Calculated properties

[r2SCAN+DMFT on the frontier bands at 600 K] SrCaCrTiO6 (Pc), bands: r2scan, kelvin: 600: instantaneous m_loc along one axis (DMFT, frontier bands) = 1.98 μB